{"compound": "Mg2CuO3", "space_group": "No. 12", "system": "at T = 300 K", "method": "r2SCAN meta-GGA", "50% thermal conductivity accumulation frequency [cm^-1]": 89, "90% thermal conductivity accumulation frequency [cm^-1]": 328}
{"compound": "amorphous La2O3", "system": "Si on La's site", "method": "HSE06 hybrid DFT", "remark": "this method failed its lab check; a learned potential made the glass", "standard deviation of the (+1/-1) charge transition level above the VBM across sites [eV]": 0.05}
{"compound": "SnInCu2Pd2", "space_group": "No. 107", "method": "PET-OMAD-S (machine-learned potential)", "frequency of the lowest Γ-point optical mode (negative values denote imaginary frequencies) [cm^-1]": 85.49}
{"compound": "ordered LiBa0.5Ca0.5As", "space_group": "No. 164", "system": "same cell size and shape as Li2BaCaP2", "method": "PBE0", "calculated band gap Eg [eV]": 1.83}
{"compound": "PaK2CsF8", "space_group": "No. 119", "method": "HSE06 hybrid DFT", "calculated smallest direct gap [eV]": 6.69, "bandgap calculated with spin–orbit coupling (SOC) [eV]": 6.47, "calculated lowest direct bandgap including spin-orbit interaction [eV]": 6.47}
{"compound": "Sr3TeO6", "space_group": "No. 2", "method": "HSE06 hybrid DFT", "V/N [Å³/atom]": 14.6}
{"compound": "BiRbF6", "space_group": "No. 148", "method": "r2SCAN meta-GGA", "electron Fröhlich parameter αe": 6.97, "average energy of the polar longitudinal-optic modes [meV]": 26}
{"compound": "SnNi2La", "space_group": "No. 166", "method": "SevenNet-l3i5 (machine-learned potential)", "polycrystalline shear modulus in the Voigt-Reuss-Hill approximation [GPa]": 28.57, "Young's modulus (Voigt–Reuss–Hill average) [GPa]": 77.24, "C11 [GPa]": 141.1, "C12 [GPa]": 76.97, "C13 [GPa]": 56.58, "C33 [GPa]": 125.0}